Calculated properties

Crystal	Symmetry	Method	Interband imaginary permittivity ε″ at 0.5 eV	Interband imaginary permittivity ε″ at 0.75 eV	Interband imaginary permittivity ε″ at 1 eV	Interband imaginary permittivity ε″ at 1.25 eV	Interband imaginary permittivity ε″ at 1.5 eV	Interband imaginary permittivity ε″ at 2 eV
ScIrPdIn	F-43m	r2SCAN	45	51	32	13	12	10